Calculated properties

[GGA-PBEsol] tetragonal CsRbMg₂Sb₂ [No. 99]: unit cell volume (6 atoms) = 206.3 Å³
[r²SCAN] tetragonal Sc₂VO₄(AsO₄) [No. 119]: unit cell volume (24 atoms) = 279.1 Å³
[r2SCAN+rVV10] paraelectric PbBi₂Nb₂O₉: unit cell volume (Z = 2) = 373.8 Å³, volume per atom = 13.35 Å³
[r²SCAN] triclinic EuCuP₂O₇ [No. 2]: unit cell volume = 256.7 Å³, number of atoms in the cell = 22
[GGA-PBEsol] rhombohedral RuNi₂Si₄ [No. 166]: unit cell volume (hexagonal axes, Z = 3) = 278.0 Å³
[r²SCAN] trigonal Ti₄B₂N [No. 164]: unit cell volume (7 atoms) = 81.76 Å³
[r2SCAN+rVV10] hexagonal Na₂SrPb [No. 194]: unit cell volume = 280.5 Å³, number of atoms in the cell = 8
[EAM (force field)] cubic Mg₂PdAg [No. 225]: unit cell volume (Z = 4) = 301.2 Å³, volume per atom = 18.83 Å³
[r²SCAN] tetragonal Li₄RhPdTl₂ [No. 115]: unit cell volume = 130.0 Å³, number of atoms in the cell = 8
[GGA-PBEsol] tetragonal TlCuO [No. 95]: unit cell volume = 240.4 Å³, number of atoms in the cell = 12
[r²SCAN] trigonal Sc₃IrCu₂ [No. 164]: unit cell volume (Z = 2) = 201.7 Å³, volume per atom = 16.81 Å³
[MACE-MPA-0 (machine-learned potential)] orthorhombic FeCo₂ [No. 63]: unit cell volume (12 atoms) = 137.4 Å³
[GGA-PBEsol] orthorhombic MgZn₃O₄ [No. 65]: unit cell volume = 154.5 Å³, number of formula units Z = 2, volume per atom = 9.658 Å³
[PBE+D3(BJ)] trigonal MoSSe [No. 156]: unit cell volume = 221.8 Å³, number of atoms in the cell = 12
[MS0] HfTiSi2C4 [P3m1]: unit cell volume = 99.17 Å³, number of formula units Z = 1
[r²SCAN] Sc3Hf6Ir6PdPt2Bi3Sb6 [P3m1]: unit cell volume (Z = 1) = 577.8 Å³, volume per atom = 21.40 Å³
[TM] trigonal Mo₂C [No. 162]: unit cell volume (9 atoms) = 111.4 Å³
[N12] Sr3As2 [P-3m1]: unit cell volume = 157.9 Å³, number of formula units Z = 1
[MACE-MPA-0 (machine-learned potential)] α-Fe: unit cell volume (2 atoms) = 23.80 Å³
[MACE-MPA-0 (machine-learned potential)] monoclinic CsRbHOCl [No. 8] (remark: doubtful): unit cell volume = 279.5 Å³, number of atoms in the cell = 10
[r2SCAN+D4] monoclinic YCI [No. 12]: unit cell volume = 298.7 Å³, number of formula units Z = 4, volume per atom = 24.89 Å³
[r2SCAN+U] triclinic CdNiF₅ [No. 2]: unit cell volume (Z = 2) = 177.5 Å³, volume per atom = 12.68 Å³
[GGA-PBEsol] cubic CaLa₂O₄ [No. 227]: unit cell volume = 1020 Å³, number of atoms in the cell = 56
[GGA-PBEsol] rhombohedral Mg₂LuSbO₆ [No. 146]: unit cell volume (hexagonal axes) = 345.2 Å³, number of atoms in the cell = 30